KNp2Se6 [Immm]; HSE06; calculated band gap: 0.0 eV
baddeleyite-type HfO2, Cd at the Hf position, Cd doping level: 25%; r2SCAN; net spin moment of the cell: 2 μB; largest spin moment on one atom: 0.518 μB
VRh3(100) grown on AlGaN2(100) [wurtzite (11-20)]; r2SCAN+rVV10; shortest distance across: 1.87 Å; interface dipole: 0.637 eV
RbNa2BO3 [Pmmn], positive charge carriers (holes); r2SCAN+SOC; Seebeck coefficient at 300 K (doping 1e+18 per cm³): 653 μV/K; Seebeck coefficient at 300 K (doping 1e+19 per cm³): 456 μV/K; Seebeck coefficient at 300 K (doping 1e+20 per cm³): 263 μV/K; Seebeck coefficient at 300 K (doping 1e+21 per cm³): 106 μV/K